Formula  Space group  Theory  Stiffness matrix element C11 [GPa]  Stiffness matrix element C12 [GPa]  Stiffness matrix element C13 [GPa]  Stiffness matrix element C22 [GPa]  Stiffness matrix element C23 [GPa]  Stiffness matrix element C33 [GPa]
Cs₂Li₁₄Pb₃O₁₄  Immm, #71  r2SCAN  173  53.9  58.4  126  37.2  143